formula & space group & theory & result \\
\hline
Fe6Ga2Sm3 & Im-3m & GGA-PBE & unit-cell volume (44 atoms) 744.5 Å³ \\
rhombohedral BaTiO3 & R3m & r²SCAN & unit cell volume (hexagonal axes, 15 atoms) 195.6 Å³ \\